CaCo2GeO6 (C2/m), temperature: 300, mass of: Ge, mass: 58.7 | Boltzmann equation in the hybrid HSE06, with Ge's mass set to 58.7 | average κL at 300 K (HSE06 BTE, one element's mass modified): 23.27 W/m·K | κL along the highest-κL direction with one element's mass modified (BTE, HSE06, 300 K): 31.93 W/m·K | lattice thermal conductivity along the least conductive direction at 300 K (BTE, HSE06, atomic mass of one element changed): 7.13 W/m·K | HSE06 BTE anisotropy factor of κ_lat (max/min over directions) at T = 300 K with the mass of one atomic species changed: 4.48 | average isotopically pure lattice thermal conductivity at 300 K (BTE, HSE06, atomic mass of one element changed): 23.94 W/m·K | HSE06-BTE average phonon linewidth normalized by frequency at 300 K with mass substitution on one element: 0.70 %